First-principles data

crystal, space group, theory, result
YScCu, I4mm, r2SCAN meta-GGA, cell volume (Z = 2) 135.1 Å³
LiBa₇W₈O₃₂, I-4, B3LYP, cell volume (Z = 2) 1652 Å³
zinc-blende CuCl, F-43m, PET-MAD-S 1.6+D3(BJ) (machine-learned potential), cell volume (8 atoms) 150.2 Å³
AuAsTe4, C2/m, PET-OMat-S (machine-learned potential), cell volume (12 atoms) 334.1 Å³; volume per atom 27.84 Å³
Zn5CdSnO8, Immm, HSE06 hybrid DFT, cell volume (Z = 2) 339.4 Å³
PbCuAsS₃, Pmn2₁, MS2, cell volume 538.3 Å³; number of formula units Z 4
Ru3As2, P-3m1, DFT (PBEsol), cell volume 75.05 Å³; number of atoms in the cell 5; volume per atom 15.01 Å³
TlCaI₃, Cmcm, DFT (PBE), cell volume (Z = 4) 832.6 Å³
NaLi₅Sb₂, P4/mmm, r2SCAN meta-GGA, cell volume 149.3 Å³; number of formula units Z 1
V2S3, P6322, r2SCAN meta-GGA, cell volume (Z = 4) 323.6 Å³
YMn6As4, P-6m2, r2SCAN meta-GGA, cell volume 184.8 Å³; number of formula units Z 1; volume per atom 16.80 Å³
FeCoPtNi, Pm, DFT (PBEsol), cell volume 143.0 Å³; number of formula units Z 3